Simulation summary

Crystal, Space group, Theory, Result
YCo2Ge2, I4/mmm, PET-OMat-S (machine-learned potential), unit cell volume 158.7 Å³; number of formula units Z 2
ZnBe4Te5, C2, r²SCAN+rVV10, conventional cell volume (Z = 4) 938.4 Å³